First-principles data

r2SCAN predicts that AlMo₅V₆ [No. 71] has a volume of the unit cell of 342.7 Å³ and a number of formula units Z of 2.

r2SCAN predicts that BaO₆TeZr [No. 149] has a conventional cell volume of 145.9 Å³ and a number of atoms in the cell of 9.

r2SCAN predicts that Lu₄N₃ [No. 221] has a cell volume (Z = 1) of 106.1 Å³ and a volume per atom of 15.16 Å³.

PET-OMat-S (machine-learned potential) predicts that Au₂Cl₃Na [No. 139] (remark: doubtful: it relaxed to a cell whose proportions differ from the given one's by over 8%) has a conventional cell volume of 349.3 Å³ and a number of atoms in the cell of 12.

r2SCAN gives Li₂SnTe₃ [No. 44] a unit cell volume (Z = 2) of 391.6 Å³ and a volume per atom of 32.63 Å³.

PBEsol predicts that La2Br4ICl [Amm2] has a conventional cell volume of 516.0 Å³ and a number of atoms in the cell of 16.

r2SCAN predicts that chalcopyrite AlGaP₂ has a volume of the conventional unit cell of 326.2 Å³ and a number of formula units Z of 4.

PBEsol gives CoMn₃P₄ [No. 6] a unit cell volume (8 atoms) of 88.48 Å³.

MACE-MPA-0+D3(BJ) (machine-learned potential) predicts that Al₂GeO₆Zn [No. 164] has a conventional cell volume (10 atoms) of 103.7 Å³ and a volume per atom of 10.37 Å³.

MACE-MPA-0 (machine-learned potential) predicts that PbS₂Sn [No. 166] has a unit cell volume (hexagonal axes, 12 atoms) of 314.1 Å³.

r2SCANh predicts that AuGaHf [No. 216] has a cell volume of 240.2 Å³ and a number of formula units Z of 4.

r2SCAN gives AlB₂Ir₄RhSc₂ [No. 127] a unit cell volume of 263.6 Å³, a number of formula units Z of 2 and a volume per atom of 13.18 Å³.

HSE06 gives ordered Mg₀.₅Cd₀.₅Te [No. 31] a volume of the conventional unit cell of 276.5 Å³, a number of atoms in the cell of 8 and a volume per atom of 34.56 Å³.

r2SCAN predicts that Ni₂S₄Zn [No. 227] has a unit cell volume of 921.8 Å³, a number of atoms in the cell of 56 and a volume per atom of 16.46 Å³.

LDA gives B₂C₈HgN₈ [No. 164] a conventional cell volume (Z = 1) of 296.0 Å³ and a volume per atom of 15.58 Å³.

r2SCAN+rVV10 gives KCu6S2 [I4/mmm] a unit cell volume (18 atoms) of 274.9 Å³.